DFT results

eta-carbide Mo3Mn3C was studied in r2SCAN, where its on-site magnetic moment m_Mo equals -0.15 μB and its on-site magnetic moment m_C equals 0.04 μB.
Within r2SCAN, chalcopyrite magnesium silicon phosphide [I-42d, no. 122] (gap: G0W0, wavelength: 589, thickness: 500) is found to have a calculated E_P at the smallest direct gap of 0.00 eV.
The (031) surface of Gd3Pt [Pnma] was studied in r2SCAN, where its surface energy per unit area equals 0.95 J/m^2.
Ba2Pd2As [C2/m, no. 12] was studied in r2SCAN+rVV10, where its Ba 5d partial density of states at the Fermi level per eV per Ba atom equals 0.41, its Pd 4d partial density of states at the Fermi level per eV per Pd atom equals 0.21, its As 4s partial density of states at the Fermi level per eV per As atom equals 0.030 and its As 4p partial density of states at the Fermi level per eV per As atom equals 0.38.
Within r2SCAN, the LaFeSi2 (010) surface [Cmcm, no. 63] (terminated by Si over 2 Fe) is found to have an E_vac − E_F of 4.99 eV.
Within r2SCAN, a defect pair of Ga replacing Mg and Li replacing Mg in MgO (magnesium oxide) is found to have a binding energy ((Ga_Mg–Li_Mg)⁰ formed from Ga_Mg⁺ + Li_Mg⁻, positive if bound) of 0.47 eV and a binding energy ((Ga_Mg–Li_Mg)²⁻ formed from Ga_Mg⁻ + Li_Mg⁻, positive if bound) of -0.37 eV.
Within r2SCAN shifted to the HSE06 gap, AuSiF6 [P-1, no. 2] is found to have a principal refractive index at 589 nm (62° from b) of 1.49, a refractive index (589 nm, 12° from c) of 1.62 and a refractive index at 589 nm in a direction 24° from the a axis of 1.65.
Within r2SCAN with spin–orbit coupling, holes in the valence band of Rb2ZnH4 [Pnma, no. 62] is found to have a S at carrier concentration 1e+18 cm⁻³ and T = 300 K of 676 μV/K, a S at carrier concentration 1e+19 cm⁻³ and T = 300 K of 477 μV/K, a S at carrier concentration 1e+20 cm⁻³ and T = 300 K of 281 μV/K and a S at carrier concentration 1e+21 cm⁻³ and T = 300 K of 99 μV/K.